Computed values

ordered In0.5Al1.5S0.5Te2.5 [No. 8], at p = 3 GPa by DD-r2SCANH -> computed electronic band gap 1.31 eV
reidite (ZrSiO4) [I41/a] by HSE06 -> computed electronic band gap 5.98 eV; vs experiment: ZrSiO4 (phase not stated): band gap = 6.5 eV (approximate)
calcium tantalum oxynitride [No. 26] by r2SCAN+rVV10 -> computed electronic band gap 1.95 eV; vs experiment: CaTaO2N (perovskite, Pnma): band gap = 2.4 eV
Zn4AsPN6 [No. 8] by HSE06 -> computed electronic band gap 3.51 eV
CaAl2F8 [No. 15] by HSE06 -> computed electronic band gap 9.78 eV
SrB2S4 [No. 148] by PBEsol -> computed electronic band gap 2.75 eV
rhombohedral Laves phase Sm2Rh3Ga by r²SCAN (remark: 4f levels left out) -> computed electronic band gap 0.00 eV
Sc7Pd39BeSn8Si [No. 44] by r²SCAN -> computed electronic band gap 0.00 eV
PaGeSe3 [Pmc21] by r2SCAN+rVV10 -> computed electronic band gap 0.40 eV
NbMnC [P-62m] by PBEsol -> computed electronic band gap 0.00 eV
Ni6Cu5Al [No. 71] by r²SCAN -> computed electronic band gap 0.00 eV
NaAl5Ti2O12 [No. 55] by HSE06 -> computed electronic band gap 4.61 eV